Computed values

DFT (r2SCAN) gives ScRhSn2 [Cmcm] a shear modulus of 32.7 GPa, an E-modulus of 89.1 GPa, a Poisson's ratio of 0.36, a mass per unit volume of 7.87 g cm⁻³, a K of 106 GPa and an elastic anisotropy (universal index) of 1.8.
DFT (r2SCAN) predicts that HfNb<sub>5</sub>C<sub>4</sub> [C2/m, #12] has a shear modulus of 116 GPa and an E-modulus of 299 GPa.
DFT (r2SCAN) predicts that Mg<sub>3</sub>PdPt<sub>12</sub> [P4/mmm, #123] has a shear modulus of 84.9 GPa, an E-modulus of 225 GPa, a Poisson's ratio of 0.33, a mass per unit volume of 17.3 g cm⁻³, a K of 217 GPa and an elastic anisotropy (universal index) of 0.42.
DFT (r2SCAN) gives K<sub>3</sub>Ni<sub>3</sub>GeTa<sub>3</sub>O<sub>17</sub> [P3m1, #156] a shear modulus of 117 GPa and an E-modulus of 293 GPa.